Calculated properties

formula  space group  functional  result
Ta2Mo2C3  C2/m  r²SCAN-L  DOS near E_F (about ±0.2 eV) 0.414 states/eV per atom
BaZrPt  P4/nmm  HISS+SOC  DOS near E_F (about ±0.2 eV) 0.853 states/eV per atom
AlNiAgMg  F-43m  HISS  DOS near E_F (about ±0.2 eV) 0.262 states/eV per atom; average Fermi velocity 12.45 10⁵ m/s
Cu3Zn  Pmm2  MS-PBEl  DOS near E_F (about ±0.2 eV) 0.262 states/eV per atom; average Fermi velocity 9.926 10⁵ m/s